Computed values

Sr3Ga9Al2 in #71 by r²SCAN -> cell volume V (Z = 2) 588.8 Å³
MoIr in R-3m by GGA-PBE -> cell volume V (hexagonal axes) 90.28 Å³, number of atoms in the cell 6, volume per atom 15.05 Å³
YHf2Zr3N6 in #12 by r²SCAN -> cell volume V 294.0 Å³, number of formula units Z 2, volume per atom 12.25 Å³
Ni by r²SCAN -> cell volume V (4 atoms) 42.06 Å³